Task: estimate the GGA-PBE result for RbBaCl$_{3}$ (space group Pnma, #62).
Answer: magnetic moment 0.00 μB/formula unit

Task: estimate the r2SCAN+rVV10 result for Mn$_{2}$Zn$_{3}$Sb$_{4}$ (space group P$\bar{3}$m1, #164).
Answer: net moment 7.42 μB/formula unit

Task: estimate the AM05 result for Ni3S2 (space group R32).
Answer: total magnetic moment 0.00 μB/formula unit

Task: estimate the r2SCAN+rVV10 result for MnCoPdNi (space group Pmmm, #47) (remark: another spin order may be lower).
Answer: net moment per formula unit 6.59 μB

Q: What does GGA-PBEsol give for Ba2SrFeSn2O9 (space group P3m1) (remark: another spin order may be lower)?
A: The net magnetic moment is 4.00 μB per formula unit.

Q: What does r2SCAN+D4 give for AsI$_{2}$F$_{3}$ (space group I$\bar{4}$, #82)?
A: The net moment per formula unit is 0.00 μB.

Task: estimate the r2SCAN meta-GGA result for Cs$_{2}$KCoF$_{5}$ (space group P4/mbm, #127) (remark: another spin order may be lower).
Answer: net moment per formula unit 3.01 μB

Task: estimate the r2SCAN meta-GGA result for Y$_{6}$Ir$_{2}$O (space group P2$_{1}$/c, #14) (remark: the magnetic order is undecided).
Answer: total spin moment 0.32 μB/formula unit

Q: What does r2SCAN meta-GGA give for NbPt$_{8}$ (space group I4/mmm, #139)?
A: The total spin moment is 0.00 μB per formula unit.

Q: What does r2SCAN meta-GGA give for double perovskite Ca$_{2}$ScSbO$_{6}$?
A: The total magnetic moment per formula unit is 0.00 Bohr magnetons.

Q: What does r2SCAN meta-GGA give for Ba2LaMg (space group P4mm)?
A: The magnetic moment per formula unit is 0.71 μB.

Q: What does r2SCAN meta-GGA give for Y$_{2}$CoAl$_{3}$ (space group P6$_{3}$/mmc, #194)?
A: The total magnetic moment per formula unit is 0.00 Bohr magnetons.

Q: What does revPBE+D3 give for uranium diarsenide (space group P4/nmm, #129) (remark: in its own antiferromagnetic order)?
A: The total spin moment per formula unit is 0.00 μB.

Task: estimate the EV93 result for Ba$_{6}$RuOsN$_{6}$O (space group R3, #146) (remark: doubtful: the run may have ended in a false, metastable or unconverged electronic or spin state; another spin order may be lower).
Answer: magnetic moment per formula unit 0.98 μB

Task: estimate the r2SCAN meta-GGA result for Ca$_{2}$Ni$_{3}$ (space group P4$_{3}$32, #212).
Answer: total magnetic moment per formula unit 0.73 μB

Q: What does GGA-PBE give for BaCu$_{2}$TiS$_{4}$ (space group Ama2, #40)?
A: The net moment is 0.00 μB/formula unit.

Q: What does r2SCAN meta-GGA give for SrFe$_{2}$Sb$_{2}$ (space group I4/mmm, #139)?
A: The magnetic moment is 0.00 μB per formula unit.

Task: estimate the GGA-PBE result for ScVIr$_{5}$B$_{3}$ (space group Cmmm, #65).
Answer: magnetic moment 0.00 μB per formula unit

Task: estimate the r2SCAN meta-GGA result for Cs$_{3}$AgMgSe$_{2}$I$_{2}$ (space group I$\bar{4}$m2, #119).
Answer: total spin moment per formula unit 0.00 μB

Q: What does r2SCAN meta-GGA give for NaGdGe38Te8Se32 (space group P1) (remark: the magnetic order is undecided)?
A: The total spin moment is 7.00 μB per formula unit.

Task: estimate the r2SCAN0 result for C15 NbCr$_{2}$.
Answer: total magnetic moment per formula unit 3.86 μB

Q: What does HISS give for paramontroseite VO2 (space group Pnma)?
A: The magnetic moment per formula unit is 1.00 μB.

Q: What does r2SCAN meta-GGA give for AgTiNbO5 (space group P21/m)?
A: The magnetic moment is 0.00 μB/formula unit.

Q: What does r2SCAN+rVV10 give for BaSc$_{2}$Bi$_{2}$ (space group I4/mmm, #139)?
A: The total magnetic moment is 1.89 μB per formula unit.